Calculated properties

Within DFT-PBEsol, SnS2 in P21 is found to have a volume of the conventional unit cell (Z = 4) of 339.8 Å³.

Within DFT-PBE, monoclinic PdPt3Ge4 in Pm, No. 6 is found to have a volume of the conventional unit cell of 136.2 Å³ and a number of formula units Z of 1.